{"formula": "WRuSi₄", "sg": "C2/m", "xc": "BLYP", "cell volume (Z = 2) [Å³]": 171.6}
{"formula": "Zr₅NiSb₉", "sg": "P4/n", "xc": "DFT (PBE)", "cell volume [Å³]": 698.4, "number of formula units Z": 2}